Computed values

With PBEsol, with HSE06's band energies, we obtain for the beryllium gallium tin arsenide BeGa$_{2}$SnAs$_{4}$ (I$\bar{4}$) (carriers: electrons) a magnitude of the Seebeck coefficient at an electron concentration of 10¹⁸ cm⁻³ in that model of 280 μV/K and an electron density-of-states effective mass (HSE06) of 0.26 m0.